Simulation summary

CsRbSn2I6 (Imm2) was studied in HSEsol, where its unit cell volume equals 909.6 Å³ and its number of formula units Z equals 2.

Within GGA-PBEsol, MnPtGe (P6_3/mmc) is found to have a unit cell volume (Z = 2) of 86.73 Å³.

Sc2In3GaN6 (Cm) was studied in PET-OMat-S (machine-learned potential), where its unit cell volume equals 290.4 Å³, its number of formula units Z equals 2 and its volume per atom equals 12.10 Å³.

SrCaCuN (Cmcm) was studied in r²SCAN, where its unit cell volume equals 342.1 Å³, its number of atoms in the cell equals 16 and its volume per atom equals 21.38 Å³.

YLu5Ru4Ni2 (I4/mmm) was studied in GGA-PBEsol, where its unit cell volume equals 425.8 Å³ and its number of formula units Z equals 2.

WGeSi (I4mm) was studied in GGA-PBEsol, where its unit cell volume equals 84.77 Å³, its number of formula units Z equals 2 and its volume per atom equals 14.13 Å³.

Within HSEsol, paraelectric SbSI (Pnma) is found to have a unit cell volume of 353.0 Å³ and a number of atoms in the cell of 12.

HfTiO4 (C2/c) was studied in r²SCAN, where its unit cell volume equals 611.0 Å³ and its number of atoms in the cell equals 48.

Within LDA, BaCdAsF (P4/nmm) is found to have a unit cell volume (Z = 2) of 174.6 Å³.

YFe3 (R-3m) was studied in HSEsol, where its unit cell volume (hexagonal axes, 36 atoms) equals 581.8 Å³ and its volume per atom equals 16.16 Å³.

Zr4InN2 (Cmcm) was studied in r²SCAN, where its unit cell volume equals 463.7 Å³ and its number of formula units Z equals 4.

Within r²SCAN+D3(BJ), TiSnS2Se2 (Cm) is found to have a unit cell volume of 276.0 Å³ and a number of atoms in the cell of 12.

SrB4O7 (Pmn2_1) was studied in HSEsol, where its unit cell volume (Z = 2) equals 196.3 Å³.

cubic perovskite KSnI3 was studied in GGA-PBE, where its unit cell volume (5 atoms) equals 246.1 Å³ and its volume per atom equals 49.22 Å³.

Within MACE-MPA-0 (machine-learned potential), Ba2TiPbO6 (P4/mmm) is found to have a unit cell volume of 147.5 Å³ and a number of atoms in the cell of 10.

Within r²SCAN, Hf2TiIr3Zn3 (Cmcm) is found to have a unit cell volume (Z = 4) of 583.9 Å³.

Cd2Zn4STeSe4 (Cm) was studied in PET-OMat-S (machine-learned potential), where its unit cell volume (Z = 2) equals 625.2 Å³.

Within r²SCAN+U, CsAgPuCl5 (C2/c) is found to have a unit cell volume (Z = 4) of 1105 Å³.

Within r²SCAN, WFe4Pt (F-43m) is found to have a unit cell volume (24 atoms) of 304.1 Å³ and a volume per atom of 12.67 Å³.

GaAl3N3As (Pm) was studied in r²SCAN, where its unit cell volume (Z = 1) equals 105.9 Å³.

Within MACE-MPA-0+D3(BJ) (machine-learned potential), Mg3ZnGe2O8 (P-3m1) is found to have a unit cell volume of 155.9 Å³ and a number of formula units Z of 1.

Within GGA-PBEsol, Zr (Fm-3m) is found to have a unit cell volume of 89.01 Å³, a number of atoms in the cell of 4 and a volume per atom of 22.25 Å³.

Within RPBE, GeSe2O6 (P21/c) is found to have a unit cell volume (Z = 2) of 277.0 Å³.

RbCdInCl6 (P312) was studied in r²SCAN+D3(BJ)-ATM, where its unit cell volume (Z = 1) equals 278.4 Å³.